Simulation summary

Q: What does r2SCAN meta-GGA give for CoNi5 in F-43m?
A: The theoretical density is 8.79 g cm⁻³, the energy relative to competing phases is 260 meV atom⁻¹, the energy of cohesion is 4.41 eV atom⁻¹ and the density of states at the Fermi level is 1.20 per eV per atom.

Q: What does r²SCAN+rVV10 give for amorphous Sn₀.₆₄Ga₀.₂₇Zn₀.₀₉O₁.₇₈ (remark: a learned potential made the glass)?
A: The density (d) is 6.224 g cm⁻³, the elastic modulus is 129.171 GPa, the average cation coordination is 5.466, the mean bond distance is 2.025 Å and the ΔEf is -1.792 eV atom⁻¹.

Task: estimate the r²SCAN+rVV10 result for amorphous Al64B30Ge6 oxide (remark: a learned potential made the glass).
Answer: density (d) 2.936 g cm⁻³, elastic modulus 116.768 GPa, average cation coordination 4.121, mean bond distance 1.712 Å and ΔEf -2.901 eV atom⁻¹

Q: What does HSE06 hybrid DFT give for monoclinic Al1 Ga2 In1 N6 Sc2 in Pm, no. 6?
A: The theoretical density is 6.087 g cm⁻³, the average nearest-neighbor distance ⟨dNN⟩ is 2.121 Å, the unit cell dimension a is 5.325 Å, the lattice parameter b is 3.084 Å, the lattice parameter c is 7.560 Å and the β angle of the conventional unit cell is 90.34 degrees.

Q: What does r²SCAN+U give for rhombohedral Ni3 O5 Si1 in R3̄m, no. 166?
A: The theoretical density is 5.20 g cm⁻³ and the energy relative to competing phases is 159 meV atom⁻¹.

Q: What does r2SCAN meta-GGA give for Ti4Re3Al in Pmmm?
A: The theoretical density is 10.62 g cm⁻³, the energy relative to competing phases is 25 meV atom⁻¹, the energy of cohesion is 6.11 eV atom⁻¹ and the density of states at the Fermi level is 0.76 per eV per atom.

Q: What does r2SCAN meta-GGA give for Sr3VO5 in P4/ncc?
A: The theoretical density is 4.68 g cm⁻³, the energy relative to competing phases is 40 meV atom⁻¹ and the energy of cohesion is 5.68 eV atom⁻¹.

Task: estimate the r2SCAN meta-GGA result for monoclinic Hg3 S1 Se3 Te2 Zn3 in Cm, no. 8.
Answer: theoretical density 6.691 g cm⁻³, average nearest-neighbor distance ⟨dNN⟩ 2.512 Å, unit cell dimension a 15.67 Å, lattice parameter b 4.269 Å, lattice parameter c 10.19 Å and β angle of the conventional unit cell 105.7 degrees

Task: estimate the r²SCAN+rVV10 result for amorphous Ta75Zn19Ti6 oxide (remark: a learned potential made the glass).
Answer: density (d) 7.136 g cm⁻³, elastic modulus 97.509 GPa, average cation coordination 5.516, mean bond distance 1.973 Å and ΔEf -2.868 eV atom⁻¹

Q: What does HSE06+D3 give for triclinic C₁₀H₇F₂NO₃S in P1̄, no. 2?
A: The theoretical density is 1.578 g cm⁻³, the average nearest-neighbor distance ⟨dNN⟩ is 1.220 Å, the unit cell dimension a is 4.559 Å, the lattice parameter b is 7.291 Å, the lattice parameter c is 17.60 Å and the mean distance between the F site and its first-shell neighbors is 1.319 Å.

Task: estimate the r2SCAN meta-GGA result for amorphous Fe₀.₇₃B₀.₂₂Mo₀.₀₅ (remark: a learned potential made the glass).
Answer: mass per unit volume 7.47 g cm⁻³

Q: What does r2SCAN meta-GGA give for orthorhombic Ag3 Ga1 O5 Si1 in C222₁, no. 20?
A: The theoretical density is 6.14 g cm⁻³, the energy relative to competing phases is 52 meV atom⁻¹ and the energy of cohesion is 4.50 eV atom⁻¹.

Task: estimate the r2SCAN meta-GGA result for TaP in R3m.
Answer: theoretical density 11.04 g cm⁻³, average nearest-neighbor distance ⟨dNN⟩ 2.524 Å, unit cell dimension a 3.362 Å, lattice parameter c 19.54 Å and average distance from the Ta site to its 6 nearest neighbors 2.534 Å
Experimentally, TaP (I41md) has a density of 11.143 g/cm³ (X-ray).

Q: What does r2SCAN meta-GGA give for rhombohedral Sb1 Sc2 Te1 in R3̄m, no. 166?
A: The theoretical density is 5.51 g cm⁻³, the energy relative to competing phases is 34 meV atom⁻¹, the energy of cohesion is 4.44 eV atom⁻¹ and the density of states at the Fermi level is 0.53 per eV per atom.

Q: What does DFT (PBEsol) give for hexagonal Ge1 Sc2 Si1 Zn2 in P6̄m2, no. 187?
A: The theoretical density is 5.411 g cm⁻³, the average nearest-neighbor distance ⟨dNN⟩ is 2.565 Å, the unit cell dimension a is 4.154 Å, the lattice parameter c is 6.599 Å and the average distance from the Sc site to its 12 nearest neighbors is 2.911 Å.

Task: estimate the r2SCAN meta-GGA result for monoclinic Cu3 In1 O3 in P2/c, no. 13.
Answer: theoretical density 6.61 g cm⁻³, energy relative to competing phases 75 meV atom⁻¹, energy of cohesion 4.15 eV atom⁻¹ and density of states at the Fermi level 0.05 per eV per atom

Q: What does r²SCAN+rVV10 give for triclinic Cu2 Hg1 O4 Sn2 in P1, no. 1?
A: The theoretical density is 8.63 g cm⁻³, the energy relative to competing phases is 60 meV atom⁻¹, the energy of cohesion is 4.28 eV atom⁻¹ and the density of states at the Fermi level is 0.08 per eV per atom.

Q: What does r2SCAN meta-GGA give for rhombohedral Ca1 Si1 Zn2 in R3̄m, no. 166?
A: The theoretical density is 4.139 g cm⁻³, the average nearest-neighbor distance ⟨dNN⟩ is 2.643 Å, the unit cell dimension a is 4.117 Å, the lattice parameter c is 16.31 Å and the average distance from the Zn site to its 6 nearest neighbors is 2.668 Å.

Task: estimate the r2SCAN meta-GGA result for full-Heusler Co₂FeAl.
Answer: theoretical density 7.36 g cm⁻³, energy relative to competing phases -8 meV atom⁻¹, energy of cohesion 4.82 eV atom⁻¹ and density of states at the Fermi level 0.23 per eV per atom

Q: What does r2SCAN meta-GGA give for Cs3BSe3 in R-3c?
A: The theoretical density is 3.66 g cm⁻³, the energy relative to competing phases is 40 meV atom⁻¹ and the energy of cohesion is 3.35 eV atom⁻¹.

Task: estimate the r2SCAN meta-GGA result for amorphous Fe71Ta17B12 (remark: a learned potential made the glass).
Answer: density (d) 9.823 g cm⁻³, mean coordination 12.365, mean bond distance 2.591 Å and ΔEf 0.065 eV atom⁻¹

Task: estimate the r²SCAN+rVV10 result for amorphous Zn₀.₄B₀.₃₇Si₀.₂₃O₁.₄₂ (remark: a learned potential made the glass).
Answer: density (d) 3.371 g cm⁻³, elastic modulus 61.286 GPa, average cation coordination 3.775, mean bond distance 1.716 Å and ΔEf -2.320 eV atom⁻¹

Q: What does r2SCAN meta-GGA give for rhombohedral Li3 O1 in R3̄, no. 148?
A: The theoretical density is 1.03 g cm⁻³, the energy relative to competing phases is 100 meV atom⁻¹, the energy of cohesion is 3.28 eV atom⁻¹ and the density of states at the Fermi level is 0.09 per eV per atom.

Q: What does r²SCAN+rVV10 give for amorphous Zn60Sn32Al8 oxide (remark: a learned potential made the glass)?
A: The mass per unit volume is 5.79 g cm⁻³.